DFT results

rock-salt magnesium oxide, B interstitial
functional: r2SCAN with HSE06 band edges
unpaired electrons (charge +3): 0.00
unpaired electrons (charge +1): 0.00
unpaired electrons (charge 0): 1
unpaired electrons (charge -1): 2

YGaS3 in Ama2, orthorhombic, substitutional N impurity at the S site, on the 4b lattice site at 0.25, 0.28, 0.23
functional: r2SCAN+rVV10 with HSE06 band edges
remark: further charges may be stable
unpaired electrons (charge +3): 0.00
unpaired electrons (charge 0): 1
unpaired electrons (charge -1): 0.00

fergusonite yttrium niobate in C2/c, monoclinic, O interstitial
functional: r2SCAN with HSE06 band edges
unpaired electrons (charge +2): 0.00
unpaired electrons (charge +1): 1
unpaired electrons (charge 0): 0.00
unpaired electrons (charge -2): 0.00

Sr3Sc2O6 in I4/mmm, tetragonal, substitutional Cl impurity at the O site, 4e site (0, 0, 0.3)
functional: r2SCAN with HSE06 band edges
remark: further charges may be stable
unpaired electrons (charge +1): 0.00
unpaired electrons (charge 0): 1

HgIn4P4S in R3m, rhombohedral, substitutional Eu impurity at the Hg site
functional: r2SCAN+rVV10 with HSE06 band edges
unpaired electrons (charge 0): 7

α-magnesium pyrovanadate in P2_1/c, monoclinic, Mg interstitial
functional: r2SCAN with HSE06 band edges
remark: further charges may be stable
unpaired electrons (charge +2): 0.00
unpaired electrons (charge +1): 1
unpaired electrons (charge 0): 2

chalcopyrite CuAlS2 in I-42d, Al vacancy
functional: r2SCAN with HSE06 band edges
unpaired electrons (charge 0): 3
unpaired electrons (charge -1): 2
unpaired electrons (charge -2): 1
unpaired electrons (charge -3): 0.00

scandium tantalate in Pnc2, orthorhombic, substitutional Ti impurity at the Ta site
functional: r2SCAN with HSE06 band edges
unpaired electrons (charge +2): 1
unpaired electrons (charge +1): 0.00
unpaired electrons (charge 0): 1
unpaired electrons (charge -1): 0.00
unpaired electrons (charge -2): 1

kyanite (Al2SiO5), O interstitial
functional: r2SCAN with HSE06 band edges
unpaired electrons (charge +2): 0.00
unpaired electrons (charge +1): 1
unpaired electrons (charge 0): 0.00
unpaired electrons (charge -2): 0.00

ScSbSe3 in P21/m, Te on Sb's site
functional: r2SCAN+rVV10 with HSE06 band edges
unpaired electrons (charge +1): 0.00
unpaired electrons (charge 0): 1
unpaired electrons (charge -1): 0.00

magnesium germanium nitride in Cm, monoclinic, N interstitial
functional: r2SCAN with HSE06 band edges
unpaired electrons (charge +2): 1
unpaired electrons (charge +1): 2
unpaired electrons (charge 0): 1
unpaired electrons (charge -1): 0.00

InGa3O6 in P-1, Mg on Ga's site, site 2i at 0.42 0.69 0.82
functional: r2SCAN with HSE06 band edges
unpaired electrons (charge +1): 0.00
unpaired electrons (charge 0): 1
unpaired electrons (charge -1): 0.00